{"formula": "trigonal SrMnSeO6", "sg": "No. 149", "xc": "r2SCAN+U", "mean Bader effective charge Q_B of Sr [e]": 1.72, "mean Bader effective charge Q_B of Mn [e]": 2.01, "mean Bader effective charge Q_B of Se [e]": 2.92, "mean Bader effective charge Q_B of O [e]": -1.11}